Simulation summary

We ran r2SCAN on Mg1 Sc1 Zn2 [Fm3̄m] and found that its mean Bader charge (Sc) is 1.40 e, its mean Bader charge (Mg) is 1.54 e and its mean Bader charge (Zn) is -1.47 e.
We ran PET-MAD-S 1.6 (machine-learned potential) on Ge1 Se6 Sn5 [C2/m] and found that its lowest optical phonon at the zone centre (negative if imaginary) is -79.33 cm⁻¹.
When BiSbS3 [Pmn21] is calculated with DSH, the calculated smallest direct gap is 1.921 eV.
When Cl5 F1 Os1 Rb2 [I4mm] is calculated with HSE06, the calculated least direct gap is 1.88 eV.